First-principles data

tetragonal intermetallic TaRhAuZn (P4mm); r²SCAN; average partial charge on tantalum by Bader partitioning: 1.19 e; average partial charge on rhodium by Bader partitioning: -0.85 e; average partial charge on gold by Bader partitioning: -0.79 e; average partial charge on zinc by Bader partitioning: 0.45 e
triclinic C15H12N10O2 (P-1); r²SCAN+rVV10; average partial charge on carbon by Bader partitioning: 0.70 e; average partial charge on hydrogen by Bader partitioning: 0.23 e; average partial charge on oxygen by Bader partitioning: -1.25 e; average partial charge on nitrogen by Bader partitioning: -1.08 e
VMoS4 (P-6m2); r²SCAN+rVV10; average partial charge on vanadium by Bader partitioning: 1.51 e; average partial charge on molybdenum by Bader partitioning: 1.31 e; average partial charge on sulfur by Bader partitioning: -0.71 e
Y5ZnGa2 (I4/mcm); r²SCAN; average partial charge on yttrium by Bader partitioning: 1.35 e; average partial charge on zinc by Bader partitioning: -2.62 e; average partial charge on gallium by Bader partitioning: -2.06 e
La2Pt4In5 (Fmmm); r²SCAN; average partial charge on lanthanum by Bader partitioning: 1.63 e; average partial charge on platinum by Bader partitioning: -1.18 e; average partial charge on indium by Bader partitioning: 0.29 e
Pd8Ag (I4/mmm); r²SCAN; average partial charge on palladium by Bader partitioning: -0.02 e; average partial charge on silver by Bader partitioning: 0.15 e
monoclinic intermetallic Ba3PtZn3 (C2/m); r²SCAN; average partial charge on barium by Bader partitioning: 1.08 e; average partial charge on platinum by Bader partitioning: -1.44 e; average partial charge on zinc by Bader partitioning: -0.60 e
orthorhombic calcium iridium arsenide Ca3Ir2As3 (Cmcm); r²SCAN; average partial charge on calcium by Bader partitioning: 1.39 e; average partial charge on iridium by Bader partitioning: -1.08 e; average partial charge on arsenic by Bader partitioning: -0.67 e
rhombohedral strontium niobium oxide Sr6Nb7O21 (R-3); r²SCAN; average partial charge on strontium by Bader partitioning: 1.64 e; average partial charge on niobium by Bader partitioning: 2.61 e; average partial charge on oxygen by Bader partitioning: -1.34 e
monoclinic intermetallic Pt3In5Sn (C2/c); r²SCAN; average partial charge on platinum by Bader partitioning: -1.36 e; average partial charge on indium by Bader partitioning: 0.68 e; average partial charge on tin by Bader partitioning: 0.65 e
La2Al2Ge (Cmcm); r²SCAN; average partial charge on lanthanum by Bader partitioning: 1.28 e; average partial charge on aluminum by Bader partitioning: -0.23 e; average partial charge on germanium by Bader partitioning: -2.10 e
monoclinic C12H8N4NiO2 (P21/c); r²SCAN+rVV10; average partial charge on nickel by Bader partitioning: 1.27 e; average partial charge on carbon by Bader partitioning: 0.41 e; average partial charge on oxygen by Bader partitioning: -1.22 e; average partial charge on nitrogen by Bader partitioning: -1.10 e; average partial charge on hydrogen by Bader partitioning: 0.08 e
monoclinic holmium cobalt silicide Ho5Co4Si14 (P21/c); r²SCAN; average partial charge on holmium by Bader partitioning: 1.54 e; average partial charge on cobalt by Bader partitioning: -0.65 e; average partial charge on silicon by Bader partitioning: -0.36 e
KNaTlI3 (P21/m); r²SCAN+rVV10; average partial charge on potassium by Bader partitioning: 0.85 e; average partial charge on sodium by Bader partitioning: 0.85 e; average partial charge on thallium by Bader partitioning: 0.54 e; average partial charge on iodine by Bader partitioning: -0.75 e
tetragonal strontium indium molybdenum oxide Sr2InMoO6 (I4/mmm); r²SCAN+U; average partial charge on strontium by Bader partitioning: 1.65 e; average partial charge on indium by Bader partitioning: 2.01 e; average partial charge on molybdenum by Bader partitioning: 2.68 e; average partial charge on oxygen by Bader partitioning: -1.33 e
Ba2MgGa7 (P-4m2); r²SCAN; average partial charge on barium by Bader partitioning: 1.19 e; average partial charge on magnesium by Bader partitioning: 1.43 e; average partial charge on gallium by Bader partitioning: -0.54 e
orthorhombic ordered BaIn0.75Ga0.25 (Pmm2); r²SCAN; average partial charge on barium by Bader partitioning: 1.15 e; average partial charge on indium by Bader partitioning: -1.14 e; average partial charge on gallium by Bader partitioning: -1.17 e
tetragonal intermetallic FeNiZn2 (P4/mmm); r²SCAN; average partial charge on iron by Bader partitioning: 0.12 e; average partial charge on nickel by Bader partitioning: -0.24 e; average partial charge on zinc by Bader partitioning: 0.06 e
orthorhombic intermetallic MnAl2 (Cmcm); r²SCAN; average partial charge on manganese by Bader partitioning: -0.76 e; average partial charge on aluminum by Bader partitioning: 0.38 e
orthorhombic ordered Zr0.75Ti0.25 (Pmmn); r²SCAN; average partial charge on zirconium by Bader partitioning: -0.04 e; average partial charge on titanium by Bader partitioning: 0.12 e
rhombohedral bismuth chromium selenide BiCr4Se8 (R-3m); r²SCAN; average partial charge on bismuth by Bader partitioning: 1.29 e; average partial charge on chromium by Bader partitioning: 1.24 e; average partial charge on selenium by Bader partitioning: -0.78 e
orthorhombic intermetallic Ba12MgAu5 (Immm); r²SCAN; average partial charge on barium by Bader partitioning: 0.85 e; average partial charge on magnesium by Bader partitioning: -1.62 e; average partial charge on gold by Bader partitioning: -1.61 e
orthorhombic thulium(III) telluride (Fddd); r²SCAN+rVV10; average partial charge on thulium by Bader partitioning: 1.79 e; average partial charge on tellurium by Bader partitioning: -1.19 e
MgHfTi (P4/nmm); r²SCAN; average partial charge on magnesium by Bader partitioning: 0.77 e; average partial charge on hafnium by Bader partitioning: -1.11 e; average partial charge on titanium by Bader partitioning: 0.34 e